Computed values

ZrRuSi (P-62m), +4.5% uniaxial strain along [11-20], other dimensions held
functional: DFT (r2SCAN)
mean nearest-neighbour (NN) spacing: 2.599 Å
minimum first-shell distance around Zr: 2.753 Å
maximum distance from Zr to its first-shell neighbors: 3.112 Å